DFT results

Q: What does PBEsol+DMFT give for the scandium niobium carbide ScNbC2 in P63/mmc?
A: The electronic specific heat coefficient is 1.472 mJ/(mol K²).

Task: estimate the r2SCAN+U result for the strontium iron palladium oxide Sr2FePdO6 in R-3.
Answer: energy above the convex hull 37 meV/atom, DOS(E_F) 0.45 per eV per atom, band-structure Sommerfeld coefficient γ_band 10.6 mJ/(mol K²) and theoretical density 5.97 g/cc

Q: What does r2SCAN+rVV10, harmonic give for ZnTeO4 in P21/c (element: Te)?
A: The upper-to-lower edge frequency ratio of the lowest phonon band gap (r2SCAN, 1 if no gap) is 1.02, the DFT-r2SCAN zero point energy is 70.9 meV/atom, the r²SCAN-calculated S_vib at 298 K is 109.8 J/(mol K), the r2SCAN Te-projected mean phonon frequency ⟨ω⟩ is 256 cm-1, the Te-sublattice mean force constant at the r2SCAN level is 703 N/m and the r2SCAN rms vibrational amplitude of Te per Cartesian direction at 0 K is 0.0273 Å.

Task: estimate the PBEsol+DMFT result for the rhodium sulfide Rh3S8 in R-3.
Answer: electronic specific heat coefficient 14.43 mJ/(mol K²)

Task: estimate the PBEsol+DMFT result for the (110) surface of IrNiO4 in I41md (6.6 Å film).
Answer: electronic specific heat coefficient 11.796 mJ/(mol K²)

Q: What does r²SCAN give for La2Rh2PdSi3 in Amm2?
A: The energy above the convex hull is 0.0 meV/atom, the E_coh is 5.70 eV per atom, the DOS(E_F) is 0.43 per eV per atom, the band-structure Sommerfeld coefficient γ_band is 8.00 mJ/(mol K²) and the theoretical density is 7.32 g/cc.

Q: What does PBEsol+DMFT give for bcc Nb (under uniaxial strain of -0.75% in the [001] direction)?
A: The electronic specific heat coefficient is 3.865 mJ/(mol K²).
Experiment gives unstrained Nb (bcc, Im-3m) a Sommerfeld coefficient of 7.66 mJ/(mol K²).

Q: What does r2SCAN, harmonic give for Pt2Sn in I4/mmm?
A: The upper-to-lower edge frequency ratio of the lowest phonon band gap (r2SCAN, 1 if no gap) is 1.08, the DFT-r2SCAN zero point energy is 22.6 meV/atom and the r²SCAN-calculated S_vib at 298 K is 124.2 J/(mol K).

Task: estimate the r²SCAN result for the barium copper ruthenium oxide Ba10CuRu4O20 in I4/m.
Answer: energy above the convex hull 3 meV/atom, E_coh 5.32 eV per atom, DOS(E_F) 0.18 per eV per atom, band-structure Sommerfeld coefficient γ_band 14.3 mJ/(mol K²) and theoretical density 6.61 g/cc

Task: estimate the PET-OMat, harmonic, on a structure that the potential relaxed and DFT didn't result for the hafnium manganese carbide HfMn2C2 in P-421m.
Answer: MLIP ratio of the top to the bottom of the first phonon gap (1 if gapless) 1.07, zero-point vibrational energy (ZPVE) from a machine-learning interatomic potential 63.6 meV/atom and MLIP vibrational entropy S_vib at 298 K 104.5 J/(mol K)

Q: What does r²SCAN give for Ti5C3As2 in R-3m?
A: The energy above the convex hull is 6 meV/atom, the E_coh is 6.21 eV per atom, the DOS(E_F) is 0.60 per eV per atom, the band-structure Sommerfeld coefficient γ_band is 14.0 mJ/(mol K²) and the theoretical density is 5.60 g/cc.

Q: What does r²SCAN give for the Rh-Pt-Zn compound RhPtZn in Pm?
A: The energy above the convex hull is 63 meV/atom, the E_coh is 4.56 eV per atom, the DOS(E_F) is 0.61 per eV per atom, the band-structure Sommerfeld coefficient γ_band is 4.29 mJ/(mol K²), the theoretical density is 14.31 g/cc and the SOC-corrected formation energy is -0.346 eV per atom.

Q: What does r²SCAN give for the Y-Fe-Ga compound Y2FeGa3 in P63/mmc?
A: The energy above the convex hull is 134 meV/atom, the E_coh is 4.08 eV per atom, the DOS(E_F) is 0.53 per eV per atom, the band-structure Sommerfeld coefficient γ_band is 7.44 mJ/(mol K²) and the theoretical density is 6.54 g/cc.

Task: estimate the r²SCAN result for the strontium germanide Sr5Ge4 in C2/m.
Answer: energy above the convex hull 34 meV/atom, E_coh 3.38 eV per atom, DOS(E_F) 0.27 per eV per atom, band-structure Sommerfeld coefficient γ_band 5.76 mJ/(mol K²) and theoretical density 4.42 g/cc

Q: What does r²SCAN give for the Nd-Pd-Sn compound NdPdSn in Pnma (remark: 4f levels left out)?
A: The energy above the convex hull is 0.0 meV/atom, the DOS(E_F) is 0.62 per eV per atom, the band-structure Sommerfeld coefficient γ_band is 4.35 mJ/(mol K²), the theoretical density is 8.70 g/cc and the SOC-corrected formation energy is -0.963 eV per atom.

Task: estimate the PBEsol+DMFT result for the Sc-Hf-Pd compound Sc2HfPd in P4/mmm (at the lattice parameters of Sc2HfCu).
Answer: electronic specific heat coefficient 12.660 mJ/(mol K²)

Q: What does PBEsol+DMFT give for TiCoAl2 in P4/mmm?
A: The electronic specific heat coefficient is 13.132 mJ/(mol K²).

Q: What does r²SCAN give for the yttrium copper zinc phosphide YCuZnP2 in P3m1?
A: The molar heat capacity at constant volume at 50 K is 32.0 J/(mol K), the molar heat capacity at constant volume at 100 K is 71.0 J/(mol K), the molar heat capacity at constant volume at 200 K is 104.0 J/(mol K), the molar heat capacity at constant volume at 298 K is 114.5 J/(mol K), the molar heat capacity at constant volume at 600 K is 122.0 J/(mol K) and the molar heat capacity at constant volume at 1000 K is 123.5 J/(mol K).

Task: estimate the r2SCAN+rVV10 result for the nickel manganese iron sulfide NiMnFeS3 in P21/m.
Answer: molar heat capacity at constant volume at 50 K 30.6 J/(mol K), molar heat capacity at constant volume at 100 K 76.8 J/(mol K), molar heat capacity at constant volume at 200 K 121.8 J/(mol K), molar heat capacity at constant volume at 298 K 135.6 J/(mol K), molar heat capacity at constant volume at 600 K 145.8 J/(mol K) and molar heat capacity at constant volume at 1000 K 148.2 J/(mol K)

Task: estimate the PBEsol+DMFT result for the titanium niobium molybdenum selenide Ti2NbMoSe8 in Cm.
Answer: electronic specific heat coefficient 33.20 mJ/(mol K²)

Q: What does r²SCAN give for the Ni-Al compound NiAl5 in I4/mcm?
A: The energy above the convex hull is 26 meV/atom, the E_coh is 4.02 eV per atom, the DOS(E_F) is 0.23 per eV per atom, the band-structure Sommerfeld coefficient γ_band is 3.24 mJ/(mol K²) and the theoretical density is 3.46 g/cc.

Task: estimate the r2SCAN+U result for the cesium lithium manganese oxide Cs2LiMnO4 in Cmc21.
Answer: phonon entropy S_ph(50 K) 37.6 J/(mol K), phonon entropy S_ph(100 K) 89.6 J/(mol K), phonon entropy S_ph(200 K) 168.8 J/(mol K), phonon entropy S_ph(298 K) 228.0 J/(mol K), phonon entropy S_ph(600 K) 350.4 J/(mol K) and phonon entropy S_ph(1000 K) 448.0 J/(mol K)

Task: estimate the PBEsol+DMFT result for the titanium gallium germanide Ti2GaGe3 in Amm2 (+0.8% (001) biaxial strain).
Answer: electronic specific heat coefficient 5.106 mJ/(mol K²)

Task: estimate the PBEsol+DMFT result for a film with its surfaces parallel to the (110) planes of Hf-Fe-Rh-Al compound HfFeRhAl (~9 Å thick).
Answer: electronic specific heat coefficient 11.028 mJ/(mol K²)

Q: What does r²SCAN give for TmBi2O4Cl in P4/mmm?
A: The molar heat capacity at constant volume at 50 K is 47.2 J/(mol K), the molar heat capacity at constant volume at 100 K is 93.6 J/(mol K), the molar heat capacity at constant volume at 200 K is 145.6 J/(mol K), the molar heat capacity at constant volume at 298 K is 169.6 J/(mol K), the molar heat capacity at constant volume at 600 K is 190.4 J/(mol K) and the molar heat capacity at constant volume at 1000 K is 196.0 J/(mol K).

Task: estimate the PBEsol+DMFT result for the Mg-La-Ru compound MgLa3Ru in Pm-3m (at the lattice parameters of MgLa3Fe).
Answer: electronic specific heat coefficient 9.755 mJ/(mol K²)

Q: What does PBEsol+DMFT give for the (001) surface plane of titanium copper oxide Ti3Cu2O in P4132 (5.0 Å thick film)?
A: The electronic specific heat coefficient is 17.124 mJ/(mol K²).

Q: What does r²SCAN give for the Hf-Pt-Al compound HfPtAl5 in P4/mmm?
A: The energy above the convex hull is 66 meV/atom, the E_coh is 4.88 eV per atom, the DOS(E_F) is 0.31 per eV per atom, the band-structure Sommerfeld coefficient γ_band is 5.18 mJ/(mol K²), the theoretical density is 7.09 g/cc and the SOC-corrected formation energy is -0.594 eV per atom.

Q: What does r2SCAN+rVV10 give for glassy Te71Sb12Ge11As6 (remark: a learned potential made the glass)?
A: The vibrational entropy S_vib at room temperature is 5.93 k_B per atom and the zero-point vibrational energy (ZPVE) is 18.2 meV/atom.

Task: estimate the PBEsol+DMFT result for the Zr-Al-Ni compound ZrAlNi6 in P4/mmm.
Answer: electronic specific heat coefficient 18.976 mJ/(mol K²)

Q: What does r²SCAN give for the thallium tungsten oxide Tl3WO7 in Cmcm?
A: The energy above the convex hull is 39 meV/atom, the E_coh is 4.43 eV per atom, the DOS(E_F) is 0.09 per eV per atom, the band-structure Sommerfeld coefficient γ_band is 2.2 mJ/(mol K²), the theoretical density is 9.89 g/cc and the SOC-corrected formation energy is -1.293 eV per atom.

Q: What does r²SCAN give for Ag2AlBSe4 in I-4?
A: The average linear CTE at room temperature is 7.371 ppm/K, the Gruneisen gamma at room temperature is 0.892, the isobaric heat capacity C_p at room temperature is 179.84 J/(mol K) and the 298.15 K entropy is 280.56 J/(mol K).